DFT results

DFT-PBEsol predicts that CuLaSrO4 in Cmcm, no. 63 has a cell volume (28 atoms) of 360.7 Å³ and a volume per atom of 12.88 Å³.
DFT (LDA) predicts that Al2GaP3 in P3m1, no. 156 has a unit cell volume (6 atoms) of 119.5 Å³.